r2SCAN gives Sr₂Ga₃Al₄Ge (P4̄m2, tetragonal) an average volume of strontium atoms by Bader partitioning of 19.4 Å^3, an average volume of gallium atoms by Bader partitioning of 30.0 Å^3, an average volume of aluminum atoms by Bader partitioning of 14.0 Å^3 and an average volume of germanium atoms by Bader partitioning of 29.2 Å^3.
optPBE-vdW gives ordered AgIn₀.₅Al₀.₅OSe (P1, triclinic) an atomic volume of 20.3 Å3/atom.
HSE06 predicts that Sc₂Ni₂BiSb (Pm, monoclinic) has a computed Eg^dir of 0.32 eV, a computed energy gap including spin-orbit interaction of 0.24 eV and a computed minimum vertical band gap in the presence of SOC of 0.25 eV.
r2SCAN gives BaUO₄ (Pbcm, orthorhombic) a bulk modulus B of 100 GPa.